HSE06 predicts that GaAl2B2Sb5 (R3m) (at 2 GPa) has a computed bandgap of 0.2 eV.
r²SCAN + SOC gives n-type conduction in Ag<sub>2</sub>ZnAlF<sub>7</sub> (Imma, orthorhombic) a thermoelectric power (TEP) at room temperature with doping of 1e+18 per cubic centimetre of -413 uV/K, a thermoelectric power (TEP) at room temperature with doping of 1e+19 per cubic centimetre of -222 uV/K and a thermoelectric power (TEP) at room temperature with doping of 1e+20 per cubic centimetre of -73 uV/K.